DFT results

zinc selenide in Fm-3m | PET-MAD-S 1.6 (machine-learned potential) | unit cell volume (8 atoms): 150.2 Å³
TiNb<sub>2</sub>Ru<sub>3</sub> in P-3m1 | DFT (PBEsol) | unit cell volume (Z = 1): 90.30 Å³ | volume per atom: 15.05 Å³
IrSe2 in Pnma | r²SCAN0 | unit cell volume: 463.2 Å³ | number of atoms in the cell: 24 | volume per atom: 19.30 Å³
Pa<sub>3</sub>P<sub>4</sub> in I-43d | DFT (r2SCAN) | unit cell volume: 570.4 Å³ | number of atoms in the cell: 28
CaO2 in Fm-3m | DFT-LDA | unit cell volume (Z = 4): 156.8 Å³
BeSnPSb in Cc | hybrid DFT (HSE06) | unit cell volume (Z = 4): 374.5 Å³ | volume per atom: 23.41 Å³
Th<sub>2</sub>NSbO in P3m1 | DFT (r2SCAN) | unit cell volume: 108.2 Å³ | number of formula units Z: 1
K<sub>3</sub>Pu<sub>3</sub>VS<sub>8</sub> in R-3m | r²SCAN+rVV10 | unit cell volume (hexagonal axes, 45 atoms): 1200 Å³ | volume per atom: 26.66 Å³